Simulation summary

CoInRh2 [Fm-3m]; PBEsol+DMFT; largest screened d-shell local moment in the paramagnetic phase 1.961 Bohr magnetons; highest instantaneous on-site magnetic moment of the d electrons 2.063 Bohr magnetons
Ir2MgNb2 [P4/mbm], substitutional W impurity at the Nb site, 1 of 12 replaced; PBEsol+DMFT; largest screened d-shell local moment in the paramagnetic phase 0.132 Bohr magnetons; highest instantaneous on-site magnetic moment of the d electrons 1.742 Bohr magnetons
FeIr3 [Cmcm], biaxially strained by +1% in the (001) plane; PBEsol+DMFT; largest screened d-shell local moment in the paramagnetic phase 1.079 Bohr magnetons; highest instantaneous on-site magnetic moment of the d electrons 2.130 Bohr magnetons; quasiparticle mass renormalisation 1.567
HfMnCuRh [F-43m]; PBEsol+DMFT; largest screened d-shell local moment in the paramagnetic phase 3.732 Bohr magnetons; highest instantaneous on-site magnetic moment of the d electrons 3.852 Bohr magnetons
SrRhAl4Si2 [P4/mmm]; PBEsol+DMFT; largest screened d-shell local moment in the paramagnetic phase 0.021 Bohr magnetons; highest instantaneous on-site magnetic moment of the d electrons 1.071 Bohr magnetons
Ga2Ni2S5 [P6_3/mmc]; PBEsol+DMFT; largest screened d-shell local moment in the paramagnetic phase 0.332 Bohr magnetons; highest instantaneous on-site magnetic moment of the d electrons 1.126 Bohr magnetons; quasiparticle mass renormalisation 1.600
BInTi3 [Pm-3m]; PBEsol+DMFT; largest screened d-shell local moment in the paramagnetic phase 0.142 Bohr magnetons; highest instantaneous on-site magnetic moment of the d electrons 1.609 Bohr magnetons; quasiparticle mass renormalisation 1.218
NbTi3Zn8 [P3m1]; PBEsol+DMFT; largest screened d-shell local moment in the paramagnetic phase 0.841 Bohr magnetons; highest instantaneous on-site magnetic moment of the d electrons 1.884 Bohr magnetons; quasiparticle mass renormalisation 1.536
Mn [P6_3/mmc]; PBEsol+DMFT; largest screened d-shell local moment in the paramagnetic phase 0.526 Bohr magnetons; highest instantaneous on-site magnetic moment of the d electrons 2.093 Bohr magnetons; quasiparticle mass renormalisation 1.642
C2Cr3Si2Ti [P3m1], substitutional Cl impurity at the C site (next to 3 Cr and 3 Ti), 1 of 8 replaced; PBEsol+DMFT; largest screened d-shell local moment in the paramagnetic phase 0.614 Bohr magnetons; highest instantaneous on-site magnetic moment of the d electrons 1.989 Bohr magnetons
NiAs-type SeTi, biaxially strained by -1% in the (11-20) plane; PBEsol+DMFT; largest screened d-shell local moment in the paramagnetic phase 0.247 Bohr magnetons; highest instantaneous on-site magnetic moment of the d electrons 1.667 Bohr magnetons; quasiparticle mass renormalisation 1.353
Fe3W [P4/mmm]; PBEsol+DMFT; largest screened d-shell local moment in the paramagnetic phase 2.216 Bohr magnetons; highest instantaneous on-site magnetic moment of the d electrons 2.568 Bohr magnetons
VNi2Te6 [C2/m]; PBEsol+DMFT; largest screened d-shell local moment in the paramagnetic phase 2.045 Bohr magnetons; highest instantaneous on-site magnetic moment of the d electrons 2.552 Bohr magnetons
TiVN2 [R-3m]; PBEsol+DMFT; largest screened d-shell local moment in the paramagnetic phase 0.750 Bohr magnetons; highest instantaneous on-site magnetic moment of the d electrons 1.931 Bohr magnetons; quasiparticle mass renormalisation 1.829
Hf2PtV [P4/mmm]; PBEsol+DMFT; largest screened d-shell local moment in the paramagnetic phase 1.009 Bohr magnetons; highest instantaneous on-site magnetic moment of the d electrons 2.104 Bohr magnetons; quasiparticle mass renormalisation 1.726
Ti4PtGa [I422], on the lattice of Zr4PtGa; PBEsol+DMFT; largest screened d-shell local moment in the paramagnetic phase 0.451 Bohr magnetons; highest instantaneous on-site magnetic moment of the d electrons 1.714 Bohr magnetons; quasiparticle mass renormalisation 1.378
LaNiS3Sc [P2_1/m], substitutional Se impurity at the S site (4-fold site), 1 of 12 replaced; PBEsol+DMFT; largest screened d-shell local moment in the paramagnetic phase 0.147 Bohr magnetons; highest instantaneous on-site magnetic moment of the d electrons 0.983 Bohr magnetons
NbO4Sr2 [I4/mmm], in the unit cell of Ba2NbO4; PBEsol+DMFT; largest screened d-shell local moment in the paramagnetic phase 0.433 Bohr magnetons; highest instantaneous on-site magnetic moment of the d electrons 1.503 Bohr magnetons; quasiparticle mass renormalisation 1.467
Fe7Pd [I4/mmm]; PBEsol+DMFT; largest screened d-shell local moment in the paramagnetic phase 2.104 Bohr magnetons; highest instantaneous on-site magnetic moment of the d electrons 2.512 Bohr magnetons
Al2CoCu3Ti2 [Pm]; PBEsol+DMFT; largest screened d-shell local moment in the paramagnetic phase 0.342 Bohr magnetons; highest instantaneous on-site magnetic moment of the d electrons 1.681 Bohr magnetons
BaFeLaO6Ru [P-42c]; PBEsol+DMFT; largest screened d-shell local moment in the paramagnetic phase 4.462 Bohr magnetons; highest instantaneous on-site magnetic moment of the d electrons 4.526 Bohr magnetons
VPt3 [Pm-3m], Ni substituting for Pt, 1 in 24; PBEsol+DMFT; largest screened d-shell local moment in the paramagnetic phase 1.433 Bohr magnetons; highest instantaneous on-site magnetic moment of the d electrons 2.248 Bohr magnetons
Cu3V [P6_3/mmc]; PBEsol+DMFT; largest screened d-shell local moment in the paramagnetic phase 3.035 Bohr magnetons; highest instantaneous on-site magnetic moment of the d electrons 3.350 Bohr magnetons
HfMoSn2Se8 [C2/m], -2.25% biaxial strain in the (010) plane, other dimensions held; PBEsol+DMFT; largest screened d-shell local moment in the paramagnetic phase 1.267 Bohr magnetons; highest instantaneous on-site magnetic moment of the d electrons 2.140 Bohr magnetons; quasiparticle mass renormalisation 1.901
ScInGaCrO6 [R3]; PBEsol+DMFT; largest screened d-shell local moment in the paramagnetic phase 2.933 Bohr magnetons; highest instantaneous on-site magnetic moment of the d electrons 3.064 Bohr magnetons
As2VW [Pmc2_1]; PBEsol+DMFT; largest screened d-shell local moment in the paramagnetic phase 0.305 Bohr magnetons; highest instantaneous on-site magnetic moment of the d electrons 1.893 Bohr magnetons; quasiparticle mass renormalisation 1.226
CoCuTi2 [P4mm], substitutional Sc impurity at the Ti site (next to 2 Co, 4 Cu and 8 Ti), 1 of 16 replaced; PBEsol+DMFT; largest screened d-shell local moment in the paramagnetic phase 0.570 Bohr magnetons; highest instantaneous on-site magnetic moment of the d electrons 1.679 Bohr magnetons
CrRh4NiAl2 [P4/mmm], on the lattice of CrRh4NiGa2; PBEsol+DMFT; largest screened d-shell local moment in the paramagnetic phase 2.879 Bohr magnetons; highest instantaneous on-site magnetic moment of the d electrons 3.237 Bohr magnetons
BaCaFeO6Sr [F-43m]; PBEsol+DMFT; largest screened d-shell local moment in the paramagnetic phase 2.652 Bohr magnetons; highest instantaneous on-site magnetic moment of the d electrons 2.961 Bohr magnetons
Fe4Ni5 [I4/mmm]; PBEsol+DMFT; largest screened d-shell local moment in the paramagnetic phase 2.286 Bohr magnetons; highest instantaneous on-site magnetic moment of the d electrons 2.618 Bohr magnetons
P3Rh4Sr [P4/mmm]; PBEsol+DMFT; largest screened d-shell local moment in the paramagnetic phase 0.009 Bohr magnetons; highest instantaneous on-site magnetic moment of the d electrons 1.199 Bohr magnetons; quasiparticle mass renormalisation 1.060
Ni5Pd2Pt2 (100) surface [C2/m], 10.4 Å thin film; PBEsol+DMFT; largest screened d-shell local moment in the paramagnetic phase 0.837 Bohr magnetons; highest instantaneous on-site magnetic moment of the d electrons 1.061 Bohr magnetons